First-principles data

With MACE-MPA-0 (machine-learned potential), we obtain for PbLaNaSeTe$_{2}$ in Cmcm, #63 a unit cell volume (24 atoms) of 774.9 Å³.

Calculations on Mg$_{4}$Ag$_{2}$Ga$_{5}$ in P2/m, #10 with r²SCAN yield a unit cell volume (11 atoms) of 200.2 Å³.

Calculations on TiPtSSe$_{3}$ in P3m1, #156 with rev-vdW-DF2 yield a unit cell volume (Z = 1) of 128.7 Å³.

With mBEEF, we obtain for CsCaAs in P4/nmm, #129 a unit cell volume of 229.1 Å³ and a number of formula units Z of 2.

Calculations on Ba2CuTeSe6 in I4/m with PET-OMat-S (machine-learned potential) yield a unit cell volume of 586.9 Å³, a number of atoms in the cell of 20 and a volume per atom of 29.35 Å³.

With r²SCAN, we obtain for Zr$_{4}$CoPd in P4/mcc, #124 a unit cell volume of 230.6 Å³ and a number of atoms in the cell of 12.

Calculations on Nb$_{2}$VB$_{4}$ in Immm, #71 with r²SCAN yield a unit cell volume of 138.6 Å³ and a number of atoms in the cell of 14.

Calculations on dimagnesium diborate (Mg$_{2}$B$_{2}$O$_{5}$) in P$\bar{1}$, #2 with r²SCAN yield a unit cell volume of 170.6 Å³ and a number of formula units Z of 2.

With MACE-MPA-0 (machine-learned potential), we obtain for LaYCu$_{2}$Sb$_{4}$ in P4mm, #99 a unit cell volume (Z = 1) of 193.4 Å³.

With vdW-DF-C09, we obtain for ordered TiW$_{0.5}$Mo$_{0.5}$Si$_{2}$ in Pmm2, #25 a unit cell volume (8 atoms) of 116.6 Å³ and a volume per atom of 14.58 Å³.

Calculations on anatase titania in I4$_{1}$/amd, #141 with PBEsol yield a unit cell volume of 136.2 Å³ and a number of formula units Z of 4.

Calculations on LuV$_{4}$Si$_{2}$ in P4$_{2}$/mnm, #136 with PBE yield a unit cell volume (14 atoms) of 218.7 Å³.

With r²SCAN, we obtain for PdTlBi$_{2}$ in P4/nmm, #129 a unit cell volume (8 atoms) of 236.9 Å³ and a volume per atom of 29.61 Å³.

Calculations on MoPt$_{2}$ in Immm, #71 with EAM (force field) yield a unit cell volume of 92.38 Å³ and a number of atoms in the cell of 6.

With optB88-vdW, we obtain for Cu$_{3}$TaS$_{3}$Te in R3m, #160 a unit cell volume (hexagonal axes) of 540.3 Å³ and a number of formula units Z of 3.

Calculations on Pt2Cu in P-3m1 with r²SCAN+rVV10 yield a unit cell volume (3 atoms) of 42.09 Å³ and a volume per atom of 14.03 Å³.

With HSE06, we obtain for LiGaSiTe4 in I-4 a unit cell volume (Z = 2) of 448.3 Å³ and a volume per atom of 32.02 Å³.

Calculations on SrRhGa$_{6}$ in P4/mmm, #123 with r²SCAN yield a unit cell volume (Z = 1) of 152.7 Å³.

Calculations on Ba2NiLi in R3m with PET-OMat-S (machine-learned potential) yield a unit cell volume (hexagonal axes, Z = 3) of 438.8 Å³.

With LDA, we obtain for HNiS2 in Cmcm a unit cell volume (Z = 4) of 214.6 Å³.

With PET-MAD-S 1.6 (machine-learned potential), we obtain for In$_{2}$Al$_{2}$PAs$_{3}$ in Pmm2, #25 a unit cell volume of 198.8 Å³ and a number of formula units Z of 1.

Calculations on rock-salt yttrium mononitride with PBE yield a unit cell volume (8 atoms) of 118.0 Å³.

Calculations on ordered CuGa$_{0.5}$Al$_{1.5}$ in P$\bar{4}$m2, #115 with GAM yield a unit cell volume of 97.19 Å³ and a number of atoms in the cell of 6.

Calculations on β-chromium oxide hydroxide in Pmn2$_{1}$, #31 with r²SCAN+rVV10 yield a unit cell volume (8 atoms) of 61.76 Å³.